Mg$_{3}$MoN$_{3}$ (space group No. 63), T = 300 K by DFT-r2SCAN → κ$_{lat}$ (a axis) 9.5 W/m·K, phonon thermal conductivity along b 8.4 W/m·K, phonon thermal conductivity parallel to c 10 W/m·K
TiRu$_{5}$Si$_{4}$ (space group No. 123) by DFT-r2SCAN → shear modulus 110 GPa, modulus of elasticity 290 GPa, Poisson's ratio (μ) 0.32, ρ$_{calc}$ 8.66 g cm⁻³, bulk modulus of elasticity 269 GPa, A^U 0.58
V2MnFeRu4 (space group I4/mmm) by PET-OMat-S (machine-learned potential) → heat of formation -0.11 eV/atom
Co$_{2}$NiGa$_{3}$ (space group No. 164) by SevenNet-0 (machine-learned potential) → modulus of rigidity (Hill average) 45.25 GPa, polycrystalline Young's modulus (Hill) 124.9 GPa, c$_{11}$ 258.4 GPa, c$_{12}$ 140.9 GPa, c$_{13}$ 120.8 GPa, c$_{33}$ 281.9 GPa
Ni2PtGa (space group P4/mmm) by DFT-r2SCAN → shear modulus 91.3 GPa, modulus of elasticity 239 GPa, Poisson's ratio (μ) 0.31, ρ$_{calc}$ 12.7 g cm⁻³, bulk modulus of elasticity 212 GPa, A^U 0.60
AlBNP (space group No. 26), (100)-plane biaxial strain: +1.5% by SCAN+rVV10 → average volume per atom 11.7 Å³/atom
BaBi(SeO$_{3}$)$_{2}$Cl (space group No. 36) by DFT-r2SCAN → Se 4p electron count per atom (filled states) 2.1, mean energy of the filled selenium 4p states measured from the valence band edge -4.59 eV, Cl 3p electron count per atom (filled states) 5.7, mean energy of the filled chlorine 3p states measured from the valence band edge -1.14 eV, O 2p electron count per atom (filled states) 4.9, mean energy of the filled oxygen 2p states measured from the valence band edge -2.47 eV
Co$_{2}$Pt$_{2}$GeSi (space group No. 99) by DFT-r2SCAN → density of states at the Fermi level with spin-orbit coupling 0.53 per eV per atom